## MgCoCu (Imma, no. 74)
r2SCAN results
maximum sphere-projected spin moment: 1.67 μ_B
energy of the lowest competing magnetic order relative to the lowest altermagnetic order: -247 meV per magnetic atom

## Co2PdZn8 (Immm, no. 71)
r2SCAN results
maximum sphere-projected spin moment: 1.45 μ_B

## Ni6InSi (P4/mmm, no. 123)
r2SCAN results
maximum sphere-projected spin moment: 0.45 μ_B

## CrPt2Si3 (Pmc21)
r2SCAN results
maximum sphere-projected spin moment: 0.66 μ_B
energy of the lowest competing magnetic order relative to the lowest altermagnetic order: -8.8 meV per magnetic atom

## Mn2Pd3Au4 (C2/m)
r2SCAN results
maximum sphere-projected spin moment: 4.22 μ_B

## V2Co3Zn (P4/mmm, no. 123)
r2SCAN results
maximum sphere-projected spin moment: 1.56 μ_B

## MgRu2O6 (P4_2/mnm, no. 136)
r2SCAN results
maximum sphere-projected spin moment: 1.26 μ_B
energy of the lowest competing magnetic order relative to the lowest altermagnetic order: -92 meV per magnetic atom

## Cs4Ni3F10 (Cmce, no. 64)
r2SCAN+U results
maximum sphere-projected spin moment: 1.73 μ_B
mean spin-splitting energy over the uppermost 1 eV of the occupied bands: 0.002 eV
mean spin splitting ⟨ΔEs⟩ of the empty bands (lowest 1 eV): 0.00 eV
energy of the lowest competing magnetic order relative to the lowest altermagnetic order: 0.0 meV per magnetic atom